{"formula": "Y2Ba3O6 (001) surface", "sg": "I4/mmm", "xc": "the study of adsorption in HSE06+D4 (starting from r2SCAN's structures)", "HSE06+D4 adsorption energy of fluorine [eV]": 0.582}
{"formula": "ZrGa2BaO6 (001) surface", "sg": "P-1", "xc": "the study of adsorption in HSE06+D4 (starting from r2SCAN's structures)", "HSE06+D4 adsorption energy of fluorine [eV]": 2.25}